rhombohedral BP (R3m) (temperature: 300) was studied in Boltzmann equation in r2SCAN, where its mean lattice thermal conductivity in r2SCAN at 300 K equals 380.8 W/(m K), its lattice thermal conductivity in its worst direction at 300 K by the Boltzmann equation in r2SCAN equals 318.89 W/(m K), its ratio of the best direction's lattice thermal conductivity to the worst's at 300 K by the Boltzmann equation in r2SCAN equals 1.29, its mean width of the phonons, as a share of their frequency, at 300 K by the Boltzmann equation in r2SCAN equals 0.15 % and its share of the lattice thermal conductivity that is tunnelling between modes at 300 K by the Boltzmann equation in r2SCAN equals 0.04 %. When BP (F-43m) is measured, the thermal conductivity is 540 W/(m K).